With r²SCAN, we obtain for Be3ZnTe4 (#215) a lattice thermal conductivity along the most conductive direction at room temperature (BTE, r2SCAN) of 24.36 W/(m·K).
With r²SCAN, we obtain for Ga2GeO4F2 (Pnma) a lattice thermal conductivity along the most conductive direction at room temperature (BTE, r2SCAN) of 12.68 W/(m·K).
With r²SCAN, we obtain for geikielite (TiMgO3) a lattice thermal conductivity along the most conductive direction at room temperature (BTE, r2SCAN) of 12.27 W/(m·K).
With r²SCAN, we obtain for In5AgTe8 (#111) a lattice thermal conductivity along the most conductive direction at room temperature (BTE, r2SCAN) of 2.27 W/(m·K).
With r²SCAN, we obtain for CrBO3 (#167) (temperature: 300) (remark: without scattering by spins) a lattice thermal conductivity along the most conductive direction at room temperature (BTE, r2SCAN) of 50.73 W/(m·K), a κ_L (avg., isotopically pure, 300 K, r2SCAN-BTE) of 50.08 W/(m·K), a κ_L along a at room temperature (BTE, r2SCAN) of 50.73 W/(m·K), a κ_ph(300 K) parallel to b from the Peierls–Boltzmann equation at the r²SCAN level of 50.73 W/(m·K) and a lattice contribution to the c-axis thermal conductivity at room temperature from Boltzmann transport theory at the r2SCAN level of 45.48 W/(m·K).
Calculations on Zn3GeP2Se2 (#115) (temperature: 300) with r2SCAN+rVV10 yield a lattice thermal conductivity along the most conductive direction at room temperature (BTE, r2SCAN) of 19.16 W/(m·K), a κ_L (avg., isotopically pure, 300 K, r2SCAN-BTE) of 18.14 W/(m·K), a four-phonon (4ph) share of scattering among the phonons responsible for heat transport at room temperature from the Peierls–Boltzmann equation in r2SCAN of 12.0 %, a phonon mean free path at 50% cumulative lattice thermal conductivity at room temperature (BTE, r2SCAN) of 216.3 nm, a κ_L along a at room temperature (BTE, r2SCAN) of 19.16 W/(m·K) and a κ_ph(300 K) parallel to b from the Peierls–Boltzmann equation at the r²SCAN level of 19.16 W/(m·K).
With r²SCAN, we obtain for CaB2O4-I (temperature: 300) a lattice thermal conductivity along the most conductive direction at room temperature (BTE, r2SCAN) of 8.24 W/(m·K), a κ_L (avg., isotopically pure, 300 K, r2SCAN-BTE) of 4.48 W/(m·K), a four-phonon (4ph) share of scattering among the phonons responsible for heat transport at room temperature from the Peierls–Boltzmann equation in r2SCAN of 19.5 %, a phonon mean free path at 50% cumulative lattice thermal conductivity at room temperature (BTE, r2SCAN) of 4.9 nm, a κ_L along a at room temperature (BTE, r2SCAN) of 2.48 W/(m·K) and a κ_ph(300 K) parallel to b from the Peierls–Boltzmann equation at the r²SCAN level of 8.24 W/(m·K).
With r2SCAN+rVV10, we obtain for Nb3Sb2Te5 (#217) (temperature: 300) a lattice thermal conductivity along the most conductive direction at room temperature (BTE, r2SCAN) of 10.66 W/(m·K), a κ_L (avg., isotopically pure, 300 K, r2SCAN-BTE) of 11.29 W/(m·K), a four-phonon (4ph) share of scattering among the phonons responsible for heat transport at room temperature from the Peierls–Boltzmann equation in r2SCAN of 1.5 %, a phonon mean free path at 50% cumulative lattice thermal conductivity at room temperature (BTE, r2SCAN) of 128.7 nm, a κ_L along a at room temperature (BTE, r2SCAN) of 10.66 W/(m·K) and a κ_ph(300 K) parallel to b from the Peierls–Boltzmann equation at the r²SCAN level of 10.66 W/(m·K).
Calculations on Al4Ga3AgTl2S12 (#4) with r²SCAN yield a lattice thermal conductivity along the most conductive direction at room temperature (BTE, r2SCAN) of 0.51 W/(m·K).
Calculations on chalcopyrite GaCuTe2 with r2SCAN+rVV10 yield a lattice thermal conductivity along the most conductive direction at room temperature (BTE, r2SCAN) of 13.17 W/(m·K).
With r2SCAN+rVV10, we obtain for Tl2BaSe2 (R-3m) (temperature: 300) a lattice thermal conductivity along the most conductive direction at room temperature (BTE, r2SCAN) of 1.10 W/(m·K), a κ_L (avg., isotopically pure, 300 K, r2SCAN-BTE) of 1.04 W/(m·K), a four-phonon (4ph) share of scattering among the phonons responsible for heat transport at room temperature from the Peierls–Boltzmann equation in r2SCAN of 11.0 %, a phonon mean free path at 50% cumulative lattice thermal conductivity at room temperature (BTE, r2SCAN) of 8.6 nm, a κ_L along a at room temperature (BTE, r2SCAN) of 1.10 W/(m·K) and a κ_ph(300 K) parallel to b from the Peierls–Boltzmann equation at the r²SCAN level of 1.10 W/(m·K).
With r2SCAN+rVV10, we obtain for GaInTeSe (#160) (temperature: 300) a lattice thermal conductivity along the most conductive direction at room temperature (BTE, r2SCAN) of 11.60 W/(m·K), a κ_L (avg., isotopically pure, 300 K, r2SCAN-BTE) of 8.39 W/(m·K), a four-phonon (4ph) share of scattering among the phonons responsible for heat transport at room temperature from the Peierls–Boltzmann equation in r2SCAN of 13.2 %, a phonon mean free path at 50% cumulative lattice thermal conductivity at room temperature (BTE, r2SCAN) of 98.4 nm, a κ_L along a at room temperature (BTE, r2SCAN) of 11.60 W/(m·K) and a κ_ph(300 K) parallel to b from the Peierls–Boltzmann equation at the r²SCAN level of 11.60 W/(m·K).